Bi2WO4(TeO3)2 (C2/c) was studied in r²SCAN+rVV10, where its isochoric specific heat at 298 K equals 0.289 J/(g K).